First-principles data

Calculations on CaSi2O5 (P-1) with DFT (r2SCAN) yield a unit cell volume of 330.2 Å³ and a number of atoms in the cell of 32. Calculations on SbGaO2S (P4mm) with DFT (r2SCAN) yield a unit cell volume of 77.53 Å³, a number of formula units Z of 1 and a volume per atom of 15.51 Å³. Calculations on Mg2Sc2MoWO8 (C2/m) with SevenNet-0 (machine-learned potential) (remark: not the ground state; doubtful: it relaxed to a cell whose proportions differ from the given one's by over 8%) yield a unit cell volume of 348.5 Å³ and a number of formula units Z of 2. Calculations on Co2Pd4Ge2Si (Pm) with PET-OMat-S (machine-learned potential) yield a unit cell volume (Z = 1) of 128.3 Å³ and a volume per atom of 14.25 Å³. With DFT (r2SCAN), we obtain for Ba3Ti2S7 (I4/mmm) a unit cell volume (24 atoms) of 583.0 Å³. Calculations on Zr3C2 (C2/m) with DFT (r2SCAN) yield a unit cell volume (20 atoms) of 314.9 Å³ and a volume per atom of 15.75 Å³. With DFT-PBEsol, we obtain for KSc2Cl6 (P-31m) a unit cell volume (9 atoms) of 251.5 Å³. Calculations on SrRuCuZn (R3m) with hybrid DFT (HSE06) yield a unit cell volume (hexagonal axes) of 256.2 Å³ and a number of atoms in the cell of 12. With hybrid DFT (HSE06), we obtain for ZnGeN2 (P-4m2) a unit cell volume of 45.16 Å³ and a number of formula units Z of 1. With DFT (r2SCAN), we obtain for Au3NbTe4 (P-43m) a unit cell volume (Z = 1) of 247.5 Å³. With optB88-vdW, we obtain for Ca2ZnN2 (C2/m) a unit cell volume of 329.7 Å³ and a number of formula units Z of 4. Calculations on ScP (P63/mmc) with MACE-MPA-0 (machine-learned potential) yield a unit cell volume (4 atoms) of 91.67 Å³ and a volume per atom of 22.92 Å³. With hybrid DFT (HSE06), we obtain for LuNi2B2C (I4/mmm) a unit cell volume (12 atoms) of 124.6 Å³ and a volume per atom of 10.38 Å³. With DFT (r2SCAN), we obtain for BeAs2O6 (P-31m) a unit cell volume of 79.20 Å³ and a number of formula units Z of 1. Calculations on chalcopyrite CuBSe2 (I-42d) with hybrid DFT (HSE06) yield a unit cell volume (Z = 4) of 271.5 Å³ and a volume per atom of 16.97 Å³. Calculations on Ba2LuO4 (I4/mmm) with DFT (r2SCAN) yield a unit cell volume (Z = 2) of 245.1 Å³. With PET-OMat-S (machine-learned potential), we obtain for gamma-TiAl (P4/mmm) a unit cell volume of 32.46 Å³ and a number of atoms in the cell of 2. With DFT (r2SCAN), we obtain for cristobalite-type BPO4 (I-4) a unit cell volume (12 atoms) of 126.1 Å³ and a volume per atom of 10.51 Å³. With r2SCAN+U, we obtain for Li4MnRhO6 (C2) a unit cell volume of 206.4 Å³, a number of formula units Z of 2 and a volume per atom of 8.600 Å³. With DFT (r2SCAN), we obtain for Co2Sn3 (C2/c) a unit cell volume of 379.6 Å³ and a number of atoms in the cell of 20. With GFN1-xTB (tight binding), we obtain for In4As3N (P-43m) a unit cell volume (Z = 1) of 196.9 Å³. Calculations on zinc-blende MoN with MS2 yield a unit cell volume (Z = 4) of 99.24 Å³ and a volume per atom of 12.41 Å³. With PET-MAD-S 1.6 (machine-learned potential), we obtain for Si2N2O (Cmc21) a unit cell volume (20 atoms) of 238.0 Å³. Calculations on Li2Pd3O4 (Immm) with DFT-PBEsol yield a unit cell volume of 196.7 Å³ and a number of atoms in the cell of 18. Calculations on NiSbO3 (P4mm) with rev-vdW-DF2 yield a unit cell volume of 56.27 Å³, a number of formula units Z of 1 and a volume per atom of 11.25 Å³. With r2SCAN+D3(BJ), we obtain for Y3Ga2SnGe (Cm) a unit cell volume of 322.3 Å³ and a number of formula units Z of 2. Calculations on CsAcTe2 (R-3m) with HISS+SOC yield a unit cell volume (hexagonal axes, 12 atoms) of 553.7 Å³. With DFT (LDA), we obtain for PbBr2 (P63mc) a unit cell volume (Z = 2) of 195.9 Å³. Calculations on SrCo2P2 (I4/mmm) with PET-OMat-S (machine-learned potential) yield a unit cell volume of 165.8 Å³ and a number of formula units Z of 2. Calculations on CaCu4O3 (Pmma) with DFT (r2SCAN) yield a unit cell volume of 187.7 Å³ and a number of formula units Z of 2. Calculations on Sc5SiSeS3 (Cm) with DFT (r2SCAN) yield a unit cell volume (20 atoms) of 376.7 Å³. With DFT (LDA), we obtain for CoAl2 (I4/mmm) a unit cell volume of 73.50 Å³, a number of atoms in the cell of 6 and a volume per atom of 12.25 Å³.